{"formula": "monoclinic FePtBr6", "sg": "#15", "xc": "r²SCAN+U+rVV10", "E_above_hull [meV atom⁻¹]": 0.0, "D_calc [g/cc]": 5.58, "formation energy with SOC [eV/atom]": -0.549}
{"formula": "monoclinic CsAs3O8", "sg": "#15", "xc": "HSE06 hybrid DFT", "ε∞": 2.94, "n": 1.71, "birefringence magnitude": 0.043, "optical reflectivity at photon energies below Eg": 0.069, "electronic contribution to the polarizability [Å³ per formula unit]": 16.6}
{"formula": "hexagonal Ca7H12At2", "sg": "#174", "xc": "r²SCAN shifted to the HSE06 gap", "real part of the refractive index at 589 nm with the electric field perpendicular to c": 2.23, "index of refraction for c-polarized light (589 nm)": 2.19}
{"formula": "La3IrAu", "sg": "Cmcm", "xc": "r2SCAN meta-GGA", "Au 5d orbital occupancy per atom": 9.6, "occupied Au 5d band center relative to the Fermi level [eV]": -4.94}